Computed values

At the r²SCAN level, MgCuAg2 (space group I-4m2) shows a spectral extent of optical hyperbolicity of 0.00 eV and an average imaginary part of the interband relative permittivity (800–2500 nm) of 13.
According to r2SCAN with HSE06 band edges, Mg substituting for Ga in ordered Ga0.875Al0.125As (space group F-43m) (24g site at (0.0, 0.25, 0.25), under growth conditions most favorable to the defect) has an energy of formation for net charge 0 with the electron chemical potential at the VBM of 1.07 eV and an energy of formation for net charge -1 with the electron chemical potential at the VBM of 1.11 eV.